DFT results

As1 Ge1 Te1 in Pnna
functional: r2SCAN+rVV10
K/G: 1.70
vl: 2.75 km s⁻¹
vt: 1.58 km s⁻¹
average sound speed v_avg: 1.75 km s⁻¹
θD: 169 K
amorphous limit of the lattice thermal conductivity: 0.34 W/(m K)

Ba1 O8 Pb1 Ti3 in Cm
functional: r2SCAN meta-GGA
remark: doubtful: the cell and its end members may not have kept one structure
mixing energy relative to Pb2Ti3O8 and Ba2Ti3O8 in the C2/m structure: -12.96 meV per atom

Ag1 Sc1 Zn2 in Fm-3m
functional: SevenNet-l3i5 (machine-learned potential)
polycrystalline shear modulus in the Voigt-Reuss-Hill approximation: 16.38 GPa
E_VRH: 46.12 GPa
elastic modulus C11: 94.02 GPa
elastic modulus C12: 78.34 GPa
elastic modulus C44: 26.69 GPa
Poisson's ratio (Voigt–Reuss–Hill average): 0.408

As2 Se3 in P-1, As antisite on the Se site, lattice site 2i, frac. coords [0.23, 0.38, 0.24]
functional: r2SCAN+rVV10 with HSE06 band edges
ε(0/+) − Ev: 0.48 eV
Ec − ε(0/+): 1.42 eV
ε(-/0) − Ev: 0.89 eV
Ec − ε(-/0): 1.01 eV

Ag1 Bi1 S2 in R-3m, Ag antisite on the Bi site, at the chemical potential limit most favorable to the defect
functional: r2SCAN with HSE06 band edges
remark: further charges may be stable
defect formation energy at the valence band maximum (q = 0): 1.24 eV
defect formation energy at the valence band maximum (q = -1): 1.24 eV
defect formation energy at the valence band maximum (q = -2): 1.24 eV

Sr2MnSbO6 in I4/m
functional: r2SCAN+U
net magnetization: 0.40 μ_B/atom

Ag3 Al4 Au1 La2 in P-4m2
functional: r2SCAN meta-GGA
Au 5d orbital occupancy per atom: 9.6
occupied Au 5d band center relative to the Fermi level: -5.10 eV
Al 3p orbital occupancy per atom: 2.4
occupied Al 3p band center relative to the Fermi level: -2.49 eV

C18H8N4O2 in C2/m, under 0.5 GPa
functional: HSE06+D3
computed band gap Eg: 2.82 eV

Si1 Te2(010) surface in Ibam, Te-terminated, with Si beneath, from the bulk band edges
functional: r2SCAN+rVV10
CBM depth below vacuum: 4.86 eV

C14 HfFe2 in P63/mmc
functional: r2SCAN meta-GGA
elastic shear modulus: 91.8 GPa
tensile modulus: 229 GPa
lateral contraction ratio ν: 0.25
ρ_calc: 11.1 g/cc
incompressibility K: 149 GPa
universal anisotropy index A^U: 0.06

Ir1 Nb4 Rh5 in P-1
functional: r2SCAN meta-GGA
absorption cross section per unit volume of a small sphere in water from 400 to 700 nm: 8.8 μm²/μm³
absorption cross section per unit volume of a small sphere in water from 700 to 1350 nm: 3.3 μm²/μm³

Ga2 Pd5 Sr1 in Immm, (100)-plane biaxial strain: -1.2%
functional: r2SCAN+D3(BJ)
DOS within ~0.2 eV of EF: 0.277 states/eV per atom

Co3 Ni2 Rh1 in Fddd
functional: r2SCAN with spin–orbit coupling
Ni orbital magnetic moment (spin quantization axis along b): 0.038 μ_B
Ni orbital moment for magnetization along the c axis: 0.045 μ_B

Ag1 Mg2 Pd3 in Cmmm
functional: r2SCAN meta-GGA
elastic shear modulus: 41.8 GPa
tensile modulus: 112 GPa
lateral contraction ratio ν: 0.34
ρ_calc: 8.36 g/cc
incompressibility K: 118 GPa
universal anisotropy index A^U: 2.6

Mg2 Ni1 Y1, thin (001)-oriented layer, ca. 12 Å thick, in the ordered crystal's own setting, outermost Mg sites occupied by In
functional: DFT (PBEsol)
DOS within ~0.2 eV of EF: 0.773 states/eV per atom

Cd2 Mg1 S3 in Imm2, Al on the Mg site
functional: r2SCAN with HSE06 band edges
ε(0/+) − Ev: 2.73 eV
Ec − ε(0/+): 0.05 eV

F12 Pd1 Sb2 in P-1
functional: r2SCAN+rVV10
average second-order on-site IFC of Pd atoms: 323 N/m
average second-order on-site IFC of Sb atoms: 775 N/m
average second-order on-site IFC of F atoms: 169 N/m

Al3 Sb3 Zr10(0001) surface in P-62m
functional: r2SCAN meta-GGA
surface energy γ: 1.51 J/m²

H1 Rb1 Te1 in Amm2
functional: r2SCAN+rVV10
CBM effective mass: 0.25 m0

Ir1 Se4 Ta1 in Cm
functional: r2SCAN+rVV10
elastic shear modulus: 18.6 GPa
tensile modulus: 49.2 GPa
lateral contraction ratio ν: 0.32
ρ_calc: 8.66 g/cc
incompressibility K: 34.7 GPa
universal anisotropy index A^U: 44

C16H15NO3 in P-1
functional: r2SCAN+rVV10
effective hole mass along a direction 9 degrees from the crystallographic b axis: 21 m0
hole effective mass at 12° from the a axis: 36 m0

AgAuCl4 in C2/c, -1% biaxial strain in the (001) plane
functional: rVV10
strain energy: 0.333 meV per atom
direction-averaged in-plane stress σip (positive for tension): -0.223 GPa

GaP(110)/Tb interface
functional: r2SCAN meta-GGA
interfacial energy γ: -2.93 J/m²

Ag1 Ba2 Zn1 in P4/mmm
functional: r2SCAN meta-GGA
unscreened Drude ħω_p: 4.71 eV
minimum principal-axis bare plasma energy ħω_p,min: 4.65 eV
first (lowest) plasmon energy: 8.57 eV
plasmonic FOM (−Re ε/Im ε) at 633 nm: 0.23
opaque-surface solar absorptance α_sol: 43 %
daylight transmittance of a 10 nm film: 46 %

amorphous Al52B39Si9 oxynitride with 43% N
functional: r2SCAN meta-GGA
remark: a learned potential made the glass
εs: 7.851

Cu3 Ni3 Se8 in R-3m
functional: r2SCAN meta-GGA
Cu 3d orbital occupancy per atom: 9.6
occupied Cu 3d band center relative to the Fermi level: -3.05 eV
Ni 3d orbital occupancy per atom: 8.6
occupied Ni 3d band center relative to the Fermi level: -2.74 eV
Se 4p orbital occupancy per atom: 4.5
occupied Se 4p band center relative to the Fermi level: -3.69 eV

Br2 C1 Gd1 Y1 in P3m1
functional: r2SCAN+rVV10 shifted to the HSE06 gap
computed optical absorption onset relative to Eg: 0.09 eV
direct absorption edge (α = 10 μm⁻¹): 1.43 eV
α_dir(589 nm): 17 per μm
η_max of an ideal 0.5 μm thick solar cell (direct transitions only): 30.6 %

ordered Ba0.25Sr0.75AgSb in C2/m
functional: BLYP
heat of formation: -0.85 eV atom⁻¹

amorphous Zn40Si33B27 oxide
functional: r2SCAN+rVV10
remark: a learned potential made the glass
volumetric mass density: 3.296 g/cc
tensile modulus: 61.936 GPa
mean coordination of the cations: 3.841
mean bond length ⟨d⟩: 1.729 Å
formation energy E_f: -2.374 eV atom⁻¹

Hf1 S8 Tl3 Y3 in R-3m
functional: r2SCAN+rVV10
m* of holes parallel to the (001) plane: 0.82 m0
c-axis hole mass mh,c: 0.21 m0

Ba8 Mg2 Sr1 in C2/m
functional: r2SCAN meta-GGA
ρ_calc: 3.33 g/cc

Au2 Mg3 Y3 in P-62m
functional: DFT (PBEsol)
DOS within ~0.2 eV of EF: 0.844 states/eV per atom